hexagonal Fe3Sn2Ge in P6/mmm, #191 | DFT (r2SCAN) | magnetisation 0.80 T | spin polarisation at Fermi level 15 %
trigonal BaCaCoF6 in P-31c, #163 | r2SCAN+U | magnetisation 0.23 T
VSe2 in R-3m | r2SCAN+rVV10 | magnetisation 0.20 T | spin polarisation at Fermi level 82 %
Ca2CrWO6 in P-1 | r2SCAN+U | magnetisation 0.20 T